First-principles data

At the r2SCAN+rVV10 level, Cs2(N3)Cl (P4/mbm, #127) shows an electron mass (in the ab plane) of 0.60 m_e and an electron mass (along c) of 1.3 m_e.
According to r2SCAN+rVV10, C10H10N5O6V (P-1, #2) has an electron mass (at 3° from a) of 7.0 m_e, an electron mass (at 16° from c) of 16 m_e and an electron mass (at 15° from the normal to the ac plane) of 18 m_e.
At the r2SCAN+rVV10 level, C15H17N3O4S (P2_1, #4) shows an electron mass (at 3° from a) of 45 m_e.
According to r2SCAN meta-GGA, sodium yttrium oxide (R-3m, #166) has an electron mass (in the ab plane) of 0.80 m_e and an electron mass (along c) of 1.1 m_e.
At the r2SCAN+rVV10 level, Ba3As2 (P-3m1) shows an electron mass (in the ab plane) of 0.41 m_e and an electron mass (along c) of 0.40 m_e.
According to r2SCAN meta-GGA, Ba2Pa2O7 (Imma, #74) has an electron mass (along c) of 3.8 m_e, an electron mass (along a) of 9.9 m_e and an electron mass (along b) of 24 m_e.
At the r2SCAN meta-GGA level, TlRa2BiO6 (I4/m, #87) shows an electron mass (in the ab plane) of 0.82 m_e and an electron mass (along c) of 0.66 m_e.
At the r2SCAN+U level, LiTiO2 (Fddd) shows an electron mass (along a) of 0.55 m_e, an electron mass (along b) of 0.58 m_e and an electron mass (along c) of 3.0 m_e.
According to r2SCAN+rVV10, K2NaEuCl6 (R-3m, #166) has an electron mass (in the ab plane) of 8.2 m_e and an electron mass (along c) of 4.0 m_e.
According to r2SCAN meta-GGA, Mg2V2O7 (P-1) has an electron mass (at 20° from the normal to the ac plane) of 7.6 m_e, an electron mass (at 25° from c) of 15 m_e and an electron mass (at 38° from the normal to the bc plane) of 18 m_e.
At the r2SCAN+rVV10 level, Na3Pm2BiTe6 (C2/m) shows an electron mass (at 9° from the normal to the ab plane) of 0.62 m_e, an electron mass (at 9° from a) of 0.82 m_e and an electron mass (along b) of 0.91 m_e.
According to r2SCAN+rVV10, C14H16O4S (P-1) has an electron mass (at 22° from [011]) of 20 m_e and an electron mass (at 16° from [1−11]) of 39 m_e.
At the r2SCAN+rVV10 level, Al2SeS2 (C2/m, #12) shows an electron mass (along b) of 0.57 m_e, an electron mass (at 31° from the normal to the ab plane) of 0.61 m_e and an electron mass (at 15° from [10−1]) of 0.76 m_e.
At the r2SCAN meta-GGA level, Y2Te4O11 (C2/c) shows an electron mass (at 10° from c) of 1.5 m_e, an electron mass (along b) of 2.5 m_e and an electron mass (at 10° from the normal to the bc plane) of 4.0 m_e.
According to r2SCAN meta-GGA, Li2EuHfF8 (I-4, #82) has an electron mass (in the ab plane) of 28 m_e.
At the r2SCAN+U+rVV10 level, Cs2PbFeCl6 (Immm, #71) shows an electron mass (along a) of 1.6 m_e, an electron mass (along c) of 3.4 m_e and an electron mass (along b) of 3.9 m_e.
At the r2SCAN+rVV10 level, K2AgCaBr5 (Cmc21) shows an electron mass (along a) of 0.32 m_e, an electron mass (along c) of 0.36 m_e and an electron mass (along b) of 0.47 m_e.
At the r2SCAN+rVV10 level, Tl2HgSiTe4 (I-42m, #121) shows an electron mass (in the ab plane) of 0.21 m_e and an electron mass (along c) of 0.17 m_e.
At the r2SCAN meta-GGA level, Gd5Lu3O12 (I2_12_12_1, #24) shows an electron mass (along a) of 0.57 m_e, an electron mass (along b) of 0.58 m_e and an electron mass (along c) of 0.58 m_e.
At the r2SCAN+rVV10 level, C2H4O6P2Sn2 (P2_1/c, #14) shows an electron mass (at 14° from [10−1]) of 0.86 m_e, an electron mass (at 5° from [101]) of 1.6 m_e and an electron mass (along b) of 3.3 m_e.
At the r2SCAN+rVV10 level, CsNa2SbBr6 (R3, #146) shows an electron mass (in the ab plane) of 8.5 m_e and an electron mass (along c) of 31 m_e.
At the r2SCAN+rVV10 level, Tl2CuPa2S6 (C2/m, #12) shows an electron mass (along b) of 3.7 m_e, an electron mass (at 5° from a) of 5.0 m_e and an electron mass (at 5° from the normal to the ab plane) of 8.6 m_e.
According to r2SCAN+rVV10, CaAu2GeSe2S2 (C2, #5) has an electron mass (along b) of 0.24 m_e, an electron mass (along c) of 0.27 m_e and an electron mass (normal to the bc plane) of 0.60 m_e.
At the r2SCAN+U level, Rb2KMnF6 (I4/m, #87) shows an electron mass (in the ab plane) of 8.1 m_e.
At the r2SCAN+rVV10 level, Rb2GaAlSe4 (Fddd, #70) shows an electron mass (along a) of 0.41 m_e, an electron mass (along b) of 0.77 m_e and an electron mass (along c) of 1.2 m_e.
At the r2SCAN meta-GGA level, RbLiZn3O4 (Cm) shows an electron mass (at 18° from the normal to the bc plane) of 0.30 m_e, an electron mass (along b) of 0.31 m_e and an electron mass (at 18° from c) of 0.38 m_e.
According to r2SCAN meta-GGA, Ba5Hf2N6 (P-1, #2) has an electron mass (at 19° from [1−10]) of 0.50 m_e, an electron mass (at 22° from the normal to the bc plane) of 0.63 m_e and an electron mass (at 17° from c) of 0.67 m_e.
According to r2SCAN+rVV10, CsUH2Cl8 (P-1, #2) has an electron mass (at 6° from [110]) of 6.3 m_e, an electron mass (at 4° from c) of 16 m_e and an electron mass (at 19° from [1−10]) of 48 m_e.
According to r2SCAN+U, Ba2GdUO6 (C2/m, #12) has an electron mass (along b) of 1.8 m_e, an electron mass (at 16° from a) of 2.0 m_e and an electron mass (at 16° from the normal to the ab plane) of 2.3 m_e.
According to r2SCAN+rVV10, Sr3CaS4 (Cmmm) has an electron mass (along b) of 0.42 m_e, an electron mass (along a) of 0.45 m_e and an electron mass (along c) of 0.45 m_e.
At the r2SCAN meta-GGA level, Li2AgRuF8 (Cmmm, #65) shows an electron mass (along c) of 0.50 m_e and an electron mass (along b) of 13 m_e.
According to r2SCAN meta-GGA, Sr2CdZrS5 (Cmc21) has an electron mass (along a) of 0.27 m_e, an electron mass (along c) of 1.6 m_e and an electron mass (along b) of 12 m_e.